DFT results

- NaTl2NbO4 [Pmn21], N on O's site: r2SCAN+rVV10, against HSE06's band edges (remark: relaxed again to a b axis 10% shorter than its try's) acceptor transition level of the dopant relative to the valence-band maximum 1.22 eV, trap depth of the deepest defect level, relative to the nearest band edge 1.22 eV